DFT results

Formula	Symmetry	Functional	Result
Ti4WCo5	P4/mmm	DFT-r2SCAN	energy above the hull (EAH) 37 meV/atom; cohesive energy (E_coh) 5.32 eV atom⁻¹; DOS(EF) 0.54 per eV per atom; band-structure Sommerfeld coefficient γ_band 12.7 mJ/(mol K²); mass density 8.32 g/cm³; formation energy E_f calculated with spin–orbit coupling (SOC) -0.287 eV atom⁻¹
YScMg2	Fm-3m	DFT-r2SCAN	energy above the hull (EAH) 11 meV/atom; cohesive energy (E_coh) 2.96 eV atom⁻¹; DOS(EF) 0.94 per eV per atom; band-structure Sommerfeld coefficient γ_band 8.84 mJ/(mol K²); mass density 2.98 g/cm³
Li2La2Rh4B	I4/mmm	DFT-r2SCAN	energy above the hull (EAH) 0.0 meV/atom; cohesive energy (E_coh) 4.94 eV atom⁻¹; DOS(EF) 0.21 per eV per atom; band-structure Sommerfeld coefficient γ_band 4.41 mJ/(mol K²); mass density 7.96 g/cm³
CuAu3Zn2	Cmmm	DFT-r2SCAN	energy above the hull (EAH) 6 meV/atom; cohesive energy (E_coh) 3.02 eV atom⁻¹; DOS(EF) 0.26 per eV per atom; band-structure Sommerfeld coefficient γ_band 3.66 mJ/(mol K²); mass density 14.29 g/cm³; formation energy E_f calculated with spin–orbit coupling (SOC) -0.180 eV atom⁻¹